First-principles data

We ran HSE06 on barium lithium gold oxide (Ba$_{2}$LiAuO$_{4}$) [P4/mmm, No. 123] and found that its volume of the unit cell (8 atoms) is 127.2 Å³. When zirconium titanium telluride (ZrTiTe$_{3}$) [P2$_{1}$/m, No. 11] is calculated with SOGGA, the volume of the unit cell is 247.2 Å³ and the number of atoms in the cell is 10. When CdMnBi2 [P4/nmm] is calculated with PBEsol, the volume of the unit cell (Z = 2) is 190.0 Å³. When strontium cobalt oxide (SrCoO$_{2}$) [P3$_{1}$21, No. 152] is calculated with LDA, the volume of the unit cell is 164.2 Å³ and the number of atoms in the cell is 12. When Nd3Ga3Ge2O10S3 [P-62c] is calculated with MS2, the volume of the unit cell is 641.3 Å³, the number of formula units Z is 2 and the volume per atom is 15.27 Å³. We ran r²SCAN+rVV10 on molybdenum platinum telluride (MoPtTe$_{4}$) [P$\bar{3}$m1, No. 164] and found that its volume of the unit cell (Z = 1) is 158.8 Å³. When 1T-NbTe2 [P-3m1] is calculated with rev-vdW-DF2, the volume of the unit cell is 83.45 Å³ and the number of formula units Z is 1. We ran r²SCAN+rVV10 on HgZn$_{2}$SeS$_{2}$ [Cmc2$_{1}$, No. 36] and found that its volume of the unit cell (24 atoms) is 532.6 Å³.